DFT results

V3Ni4As4 (space group Pm) was studied in r2SCAN, where its (ρλ)_max (worst transport axis) equals 61.1 ×10⁻¹⁶ Ω m² and its spin polarisation of the current equals -22 %.
Within r2SCAN, Ti5TaRh2 (space group I4/mmm) is found to have a (ρλ)_max (worst transport axis) of 17.2 ×10⁻¹⁶ Ω m².
Sc2Ni (space group P-62m) was studied in r2SCAN, where its (ρλ)_max (worst transport axis) equals 41.1 ×10⁻¹⁶ Ω m².
Within r2SCAN, SrNiCuSi (space group P-3m1) is found to have a (ρλ)_max (worst transport axis) of 106 ×10⁻¹⁶ Ω m².
Within r2SCAN, Sc3CoGa2 (space group Pnma) is found to have a (ρλ)_max (worst transport axis) of 60.7 ×10⁻¹⁶ Ω m².
Within r2SCAN, V2FePtN (space group P4/mmm) is found to have a (ρλ)_max (worst transport axis) of 10.0 ×10⁻¹⁶ Ω m² and a spin polarisation of the current of 24 %.
Within r2SCAN, TiRhAs (space group P-62m) is found to have a (ρλ)_max (worst transport axis) of 39.7 ×10⁻¹⁶ Ω m².
Ta4MoRh (space group P4/mmm) was studied in r2SCAN, where its (ρλ)_max (worst transport axis) equals 22.2 ×10⁻¹⁶ Ω m².
Within r2SCAN, LaPdAg2In4 (space group R-3m) is found to have a (ρλ)_max (worst transport axis) of 26.6 ×10⁻¹⁶ Ω m².
CaAu3Si (space group P4/nmm) was studied in r2SCAN, where its (ρλ)_max (worst transport axis) equals 16.5 ×10⁻¹⁶ Ω m².
Within r2SCAN, MgCu5 (space group Cmmm) is found to have a (ρλ)_max (worst transport axis) of 8.13 ×10⁻¹⁶ Ω m².
Within r2SCAN, RbAm(NH2)3 (space group C2/c) is found to have a (ρλ)_max (worst transport axis) of 232 ×10⁻¹⁶ Ω m².
Within r2SCAN, Pd4Ge (space group P-1) is found to have a (ρλ)_max (worst transport axis) of 12.3 ×10⁻¹⁶ Ω m².
Within r2SCAN, Ca3Ga8Al3 (space group Immm) is found to have a (ρλ)_max (worst transport axis) of 23.9 ×10⁻¹⁶ Ω m².
Within r2SCAN, BaMoRuP2 (space group I-4m2) is found to have a (ρλ)_max (worst transport axis) of 241 ×10⁻¹⁶ Ω m².
Within r2SCAN, YCm5N6 (space group C2/m) is found to have a (ρλ)_max (worst transport axis) of 82.9 ×10⁻¹⁶ Ω m² and a spin polarisation of the current of 90 %.
Sc5In (space group Cmmm) was studied in r2SCAN, where its (ρλ)_max (worst transport axis) equals 59.3 ×10⁻¹⁶ Ω m².
Ca2YRh9 (space group R-3m) was studied in r2SCAN, where its (ρλ)_max (worst transport axis) equals 26.6 ×10⁻¹⁶ Ω m².
Within r2SCAN, Ti2V (space group P21/m) is found to have a (ρλ)_max (worst transport axis) of 17.8 ×10⁻¹⁶ Ω m².
Within r2SCAN, ScCu2Si2 (space group I4/mmm) is found to have a (ρλ)_max (worst transport axis) of 18.7 ×10⁻¹⁶ Ω m².
Within r2SCAN, Sr8Au2In (space group C2/m) is found to have a (ρλ)_max (worst transport axis) of 45.7 ×10⁻¹⁶ Ω m².
Within r2SCAN, RhIr3 (space group Cmmm) is found to have a (ρλ)_max (worst transport axis) of 4.07 ×10⁻¹⁶ Ω m².
TiTa (space group P4/nmm) was studied in r2SCAN, where its (ρλ)_max (worst transport axis) equals 8.62 ×10⁻¹⁶ Ω m².
Within r2SCAN, Sc3Rh2Zn (space group P4/mmm) is found to have a (ρλ)_max (worst transport axis) of 15.0 ×10⁻¹⁶ Ω m².